Calculated properties

Within r2SCAN+rVV10, monoclinic KOsCl6 (space group C2/c, monoclinic) is found to have a mean atomic volume of 27 Å3/atom.

hexagonal La2Zn6Ge3 (space group P-62m, hexagonal) was studied in DFT (r2SCAN), where its real dielectric function ε1(633 nm) equals 15 and its imaginary part of the relative permittivity at 633 nm equals 36.

tetragonal Sc4Mg3Hf (space group P4/mmm, tetragonal) was studied in DFT (r2SCAN), where its optical reflectivity R at 450 nm equals 51 %, its optical reflectivity R at 550 nm equals 52 %, its optical reflectivity R at 633 nm equals 58 % and its optical reflectivity R at 650 nm equals 59 %.

Within r2SCAN+rVV10, rhombohedral MgSn4Te5 (space group R-3m, rhombohedral) is found to have a square root of the per-axis mean-square displacement (MSD) of Mg at 298 K of 0.131 Å, a square root of the per-axis mean-square displacement (MSD) of Sn at 298 K of 0.123 Å and a square root of the per-axis mean-square displacement (MSD) of Te at 298 K of 0.102 Å.

A N substitutional on Te in tetragonal Ga2TeSe2 (space group I41md, tetragonal) was studied in r2SCAN+rVV10 with HSE06 band edges, where its number of unpaired electrons in the 0 charge state equals 1 and its number of unpaired electrons in the -1 charge state equals 0.00.

Within DFT (r2SCAN), Sr2BiF2 (space group I4/mmm) is found to have a bandwidth of hyperbolic dispersion of 2.22 eV and a mean imaginary part of the interband dielectric function from 800 to 2500 nm of 0.11.

trigonal CdZrN2 (space group P3m1, trigonal) was studied in hybrid DFT (HSE06), where its frequency of the lowest Γ-point optical mode (negative values denote imaginary frequencies) equals 76.65 cm⁻¹.

Within DFT (r2SCAN), orthorhombic LaRhBi (space group Pnma, orthorhombic) is found to have a bare intraband plasma frequency ħω_p of 2.94 eV, a minimum unscreened plasma energy over polarizations of 2.77 eV, a lowest bulk plasmon energy of 12.14 eV, an αs (opaque sample) of 54 %, a daylight transmittance of a 10 nm film of 29 % and a bandwidth of hyperbolic dispersion of 0.00 eV.

Within DFT (r2SCAN), monoclinic TiSn(PO4)2 (space group P21/m, monoclinic) (at a temperature of 600 K) is found to have a cubic anharmonic force as a percentage of the harmonic force at classical thermal displacements of 18, a percentage contribution of four-phonon processes to the scattering of heat-carrying phonons of 22 and a Wigner coherence term as a percentage of total κL of 31.

hexagonal Mg2Rh (space group P-62m, hexagonal) was studied in DFT (r2SCAN), where its average Bader charge of Mg equals 1.50 e and its average Bader charge of Rh equals -3.00 e.

orthorhombic CaMg2Zn6 (space group Immm, orthorhombic) was studied in DFT (r2SCAN), where its Mg quadrupolar coupling constant CQ (absolute value) equals 2.91 MHz and its frequency of the uppermost Mg NQR line equals 0.801 MHz.

A (100) film of LaRhSb2 (~13 Å thick, indexed on the ordered crystal's axes, outermost La replaced by Lu) was studied in rev-vdW-DF2, where its work function φ equals 4.3 eV.

Within DFT (r2SCAN), triclinic LuMoO4Cl (space group P-1, triclinic) is found to have an elastic modulus c44 of 31.1 GPa, an elastic modulus c55 of 23.2 GPa, an elastic modulus c66 of 46.2 GPa, an elastic modulus c14 of -3.7 GPa, an elastic modulus c15 of -9.1 GPa and an elastic modulus c16 of 13.8 GPa.

Within r2SCAN+rVV10, monoclinic Rb2NaBAs2 (space group C2/m, monoclinic) is found to have a density of states effective mass for electrons of 0.59 m0, an effective density of states in the conduction band at 300 K of 1.1e+19 per cm³, a gap to the next-higher conduction band of 0.50 eV, a hole eff. mass of 1.9 m0, a valence-band density-of-states effective mass of 2.4 m0 and a hole effective density of states (Nv) at 300 K of 9.3e+19 per cm³.

Within optB86b-vdW, ThCr2Si2-type BaRu2As2 (space group I4/mmm) is found to have a formation enthalpy of -0.7 eV atom⁻¹.

cinnabar (HgS) (space group P3221) (-1.5% biaxial strain in the (11-20) plane) was studied in rev-vdW-DF2, where its strain energy equals 1.712 meV per atom and its average in-plane stress (tensile positive) equals -0.760 GPa.

HgIn2ZrBr6 (space group R3) was studied in r2SCAN+rVV10 shifted to the HSE06 gap, where its calculated E_onset − Eg equals 0.06 eV, its energy at which direct absorption first reaches 10 per micrometre equals 2.65 eV, its α_direct at λ = 589 nm equals 0.00 per μm and its photovoltaic efficiency limit of a 0.5 μm film from direct optical transitions equals 10.0 %.

MgRhAl3 (space group Pnma) was studied in DFT (r2SCAN), where its shortest Rh–Al bond length equals 2.50 Å and its shortest Mg–Rh bond length equals 2.76 Å.

a WC(10-11)/GeSb2Te4(0001) junction was studied in r2SCAN+rVV10, where its shortest film–substrate distance equals 2.74 Å.

Within DFT (r2SCAN), K2AgAuTe2 (space group C2/m) is found to have a calculated density of 4.66 g/cm^3, an E_compound − E_competing phases of 82 meV per atom and a cohesive energy (E_coh) of 2.78 eV atom⁻¹.

Within DFT (r2SCAN), tetragonal MgRh2Al (space group P4/mmm, tetragonal) is found to have a resistivity–mean free path product along the worst axis of 14.1 ×10⁻¹⁶ Ω m².

orthorhombic NiSnSe (space group Pca21, orthorhombic) was studied in DFT (r2SCAN), where its Ni 3d electron count per atom (filled states) equals 8.8, its mean energy of the filled nickel 3d states measured from the Fermi level equals -2.00 eV, its Sn 5s electron count per atom (filled states) equals 1.6, its mean energy of the filled tin 5s states measured from the Fermi level equals -7.05 eV, its Sn 5p electron count per atom (filled states) equals 2.4 and its mean energy of the filled tin 5p states measured from the Fermi level equals -3.43 eV.

Pr vacancy in NaPrTe2 (space group Fd-3m) (in the growth that favours it most) was studied in r2SCAN+rVV10 with HSE06 band edges (remark: further charges may be stable), where its formation energy at the VBM for charge state -3 equals 4.70 eV.

Within r2SCAN+rVV10, a CoSi2(111)/RbSmO2(0001) junction is found to have a shortest film–substrate distance of 3.63 Å and an interface dipole of 3.22 eV.